First-principles data

1. LaNiI in P3̄m1: r2SCAN+rVV10 shifted to the HSE06 gap real part of the refractive index at 589 nm with the electric field perpendicular to c 1.86, refractive index along the c axis at 589 nm 3.48
2. C₁₈H₃₀N₄O₈S₂ in P1̄: r2SCAN+rVV10 shifted to the HSE06 gap n(589 nm) at 39° from the b axis 1.56, refractive index at 589 nm in a direction 44° from the a axis 1.72, refractive index n for 589 nm light polarised at 34° to the c axis 1.84